{"compound": "AgSbF6", "space_group": "R-3", "system": "at 6 GPa", "method": "GGA-PBEsol", "remark": "without LO-TO splitting", "maximum zone-center phonon frequency (no LO-TO splitting) [1/cm]": 626}
{"compound": "AlAgS2", "space_group": "No. 166", "system": "ε_[1-100] = -2.4%, uniaxial", "method": "HSE06 hybrid DFT", "strain averaged over the two transverse directions [%]": 0.530}
{"compound": "Cu2Zn6Al", "space_group": "C2/m", "method": "r2SCAN meta-GGA", "absorption cross section per particle volume (C_abs/V) for a small sphere immersed in water, 400 to 700 nm [μm²/μm³]": 9.2, "absorption cross section per particle volume (C_abs/V) for a small sphere immersed in water, 700 to 1350 nm [μm²/μm³]": 3.5}
{"compound": "CsBrCl", "space_group": "No. 139", "method": "r2SCAN+rVV10", "E_f [eV/atom]": -1.57}
{"compound": "VScAsSe2", "space_group": "No. 10", "method": "r2SCAN+rVV10", "ρ [g/cc]": 5.23, "decomposition energy ΔEd (compound minus competing phases) [meV atom⁻¹]": 60, "crystal binding energy relative to isolated atoms [eV/atom]": 4.81, "Fermi-level density of states [per eV per atom]": 0.24}
{"compound": "K2Zr(BO3)2", "space_group": "R-3m", "system": "interstitial O", "method": "HSE06 hybrid DFT", "E(0/2-) - E_VBM [eV]": 2.48, "E_CBM - E(0/2-) [eV]": 2.82}
{"compound": "SrB4O7", "space_group": "No. 31", "method": "r2SCAN meta-GGA", "C11 [GPa]": 305, "C12 [GPa]": 84.3, "C13 [GPa]": 66.5, "C22 [GPa]": 352, "C23 [GPa]": 55.9, "C33 [GPa]": 377}
{"compound": "Au2Pd3Zr2", "space_group": "No. 12", "method": "r2SCAN meta-GGA", "N(EF) with SOC [per eV per atom]": 0.37}